Computed values

Calculations on tetragonal TlF (thallium fluoride) [P4/nmm] with r2SCAN+rVV10 shifted to the HSE06 gap yield a direct absorption onset at α = 1 μm⁻¹ of 3.85 eV, a calculated absorption edge offset above E_g of 0.24 eV, a direct absorption onset at α = 10 μm⁻¹ of 3.96 eV, a direct absorption coefficient at 589 nm of 0.00 per μm and an ideal solar cell efficiency for a 0.5 μm thick absorber with direct absorption only of 0.2 %. With r²SCAN, we obtain for orthorhombic Al₂SnO₅ [Cmcm] a bulk modulus B of 187 GPa. Calculations on orthorhombic InSiP₃ [Pnma] with r²SCAN (remark: without LO-TO splitting) yield a highest-frequency Γ mode without LO–TO splitting of 504 cm^-1. With r2SCAN + spin-orbit coupling, we obtain for monoclinic YAgSn₂Se₄ [P2/m] (remark: The undoped crystal's own electrons and holes change the coefficient by 10 μV/K or more up to 10¹⁸ per cm³ at 600 K and up to 10¹⁹ at 900 K, and the second set's often at heavier doping and lower temperature too. Those values hang on the gap, and on giving electrons and holes the same relaxation time. r2SCAN usually makes a gap too narrow. HSE06 gives these bands a gap of 0.90 eV) a ratio of electrical conductivity to relaxation time along the highest-conductivity axis at 300 K without doping of 1.4e-05 ×10¹⁸ per Ω m s, a ratio of electrical conductivity to relaxation time along the highest-conductivity axis at 600 K without doping of 0.034 ×10¹⁸ per Ω m s, a ratio of electrical conductivity to relaxation time along the highest-conductivity axis at 900 K without doping of 0.56 ×10¹⁸ per Ω m s, an undoped σ/τ along the second-best conducting axis at 300 K of 8.5e-06 ×10¹⁸ per Ω m s, an undoped σ/τ along the second-best conducting axis at 600 K of 0.019 ×10¹⁸ per Ω m s and an undoped σ/τ along the second-best conducting axis at 900 K of 0.34 ×10¹⁸ per Ω m s. With HSE06 + spin-orbit coupling, we obtain for holes in Cs3AlGe2O7 [C2/c] (remark: The holes are so heavy that they may hop rather than move in bands, which the calculation assumes) a Seebeck coefficient (1e+18 cm⁻³ doping, 600 K) of 817 μV K⁻¹, a Seebeck coefficient (1e+19 cm⁻³ doping, 600 K) of 619 μV K⁻¹, a Seebeck coefficient (1e+20 cm⁻³ doping, 600 K) of 420 μV K⁻¹ and a Seebeck coefficient (1e+21 cm⁻³ doping, 600 K) of 220 μV K⁻¹. Calculations on CoB (110) [Pnma]/In₂Se₃ (101̄0) [P6₁] with r2SCAN+rVV10 with HSE06 band edges (remark: this method failed a lab check: a barrier's change between two metals on one substrate) yield an n-type barrier height of 0.45 eV and a p-type barrier height of 1.41 eV. With r²SCAN, we obtain for monoclinic ScGaAl₂O₆ [C2/c] a u_rms(Sc) along a at 298 K of 0.079 Å, an rms displacement of Sc along the b axis at 298 K of 0.060 Å, an rms vibrational amplitude of scandium in the c direction at 298 K of 0.059 Å, a u_rms(Ga) along a at 298 K of 0.072 Å, an rms displacement of Ga along the b axis at 298 K of 0.070 Å and an rms vibrational amplitude of gallium in the c direction at 298 K of 0.056 Å. With r²SCAN, we obtain for rhombohedral MgCN₂ (magnesium cyanamide) [R3̄m] ((112̄0) plane strained biaxially by -1.5%) an average volume per atom of 11 Å^3/atom.